## Pt2Ba4Cl (R-3m, #166)
r2SCAN+rVV10 results
imaginary part of the interband dielectric function at 3 eV: 3.7
imaginary part of the interband dielectric function at 5 eV: 3.3